Within SevenNet-0 (machine-learned potential), Cu2FI in #156 is found to have a volume of the unit cell (Z = 1) of 74.02 Å³. Mn4PtAu in #123 was studied in r2SCAN, where its volume of the unit cell equals 91.38 Å³ and its number of formula units Z equals 1. Within PBEsol, CdZn3Se2STe in #8 is found to have a volume of the unit cell (16 atoms) of 387.4 Å³. Cd2Hg2S3Se in #38 was studied in PBEsol, where its volume of the unit cell equals 413.6 Å³ and its number of formula units Z equals 2.